DFT results

NbAgO4 in P2_1/c, monoclinic | DFT-r2SCAN | net magnetic moment per formula unit 0.00 μB